1. cassiterite (SnO2), Li_i: r2SCAN with HSE06 band edges transition level ε(0/+) measured from the VBM 2.82 eV, donor ionization energy (0/+) 0.03 eV
2. o-HfO2 in Pca21, nearest-neighbor La_Hf–Zr_Hf pair: HSE06 acceptor ionization energy (-/0) 0.75 eV, transition level ε(-/0) measured down from the CBM 5.33 eV
3. KY3F10 in Fm-3m, interstitial F: DD-RSH-CAM transition level ε(0/+) measured from the VBM 2.78 eV, donor ionization energy (0/+) 10.08 eV, acceptor ionization energy (-/0) 4.02 eV, transition level ε(-/0) measured down from the CBM 8.85 eV
4. AgSnO(PO4) in C2/c, Ag on Sn's site: DD-RSH-CAM transition level ε(0/+) measured from the VBM 0.20 eV, donor ionization energy (0/+) 4.90 eV, acceptor ionization energy (-/0) 1.05 eV, transition level ε(-/0) measured down from the CBM 4.04 eV, transition level ε(2-/-) measured from the VBM 2.22 eV, transition level ε(2-/-) measured down from the CBM 2.88 eV